monoclinic VPO₄·H₂O [C2/c] by r2SCAN+U → mean Bader charge on vanadium atoms 2.04 e, mean Bader charge on hydrogen atoms 0.66 e, mean Bader charge on phosphorus atoms 3.89 e, mean Bader charge on oxygen atoms -1.45 e
trigonal BaYbZn₂Sn₂ [P3̄m1] by DFT (r2SCAN) → mean Bader charge on barium atoms 1.24 e, mean Bader charge on ytterbium atoms 1.33 e, mean Bader charge on zinc atoms -0.26 e, mean Bader charge on tin atoms -1.03 e
tetragonal Ti₂Cu₂Zn [I4/mmm] by DFT (r2SCAN) → mean Bader charge on copper atoms -0.71 e, mean Bader charge on zinc atoms 0.07 e
cubic RuRhGaSi [F4̄3m] by DFT (r2SCAN) → mean Bader charge on ruthenium atoms -0.63 e, mean Bader charge on rhodium atoms -0.72 e, mean Bader charge on gallium atoms 0.69 e, mean Bader charge on silicon atoms 0.66 e
orthorhombic Co₃V₂O₈ [Cmc2₁] by r2SCAN+U → mean Bader charge on cobalt atoms 1.47 e, mean Bader charge on vanadium atoms 2.28 e, mean Bader charge on oxygen atoms -1.12 e
rhombohedral K₈PuO₆ [R3̄] by r2SCAN+rVV10 → mean Bader charge on potassium atoms 0.69 e, mean Bader charge on plutonium atoms 2.57 e, mean Bader charge on oxygen atoms -1.25 e
Mo2Rh3Pt3 [P-6m2] by DFT (r2SCAN) → mean Bader charge on molybdenum atoms 1.14 e, mean Bader charge on rhodium atoms -0.23 e, mean Bader charge on platinum atoms -0.53 e
trigonal NaTlHfCl₆ [P3̄1c] by r2SCAN+rVV10 → mean Bader charge on sodium atoms 0.88 e, mean Bader charge on thallium atoms 0.80 e, mean Bader charge on hafnium atoms 2.51 e, mean Bader charge on chlorine atoms -0.70 e
rhombohedral Ba₂NiPd [R3m] by r2SCAN+rVV10 → mean Bader charge on barium atoms 0.80 e, mean Bader charge on nickel atoms -0.54 e, mean Bader charge on palladium atoms -1.05 e
orthorhombic Mo₂OsB₂ [Pnnm] by DFT (r2SCAN) → mean Bader charge on molybdenum atoms 0.87 e, mean Bader charge on osmium atoms -0.53 e, mean Bader charge on boron atoms -0.60 e
Y4RhIr [C2/c] by DFT (r2SCAN) → mean Bader charge on yttrium atoms 1.34 e, mean Bader charge on rhodium atoms -2.23 e, mean Bader charge on iridium atoms -3.11 e
monoclinic RhGe [P2₁/c] by DFT (r2SCAN) → mean Bader charge on rhodium atoms -0.43 e, mean Bader charge on germanium atoms 0.43 e